DFT-r2SCAN run on antiperovskite Sr3PbO (space group Pm-3m), (2 1 1) face finished: r2SCAN molecular adsorption energy of NH3 = -0.79 eV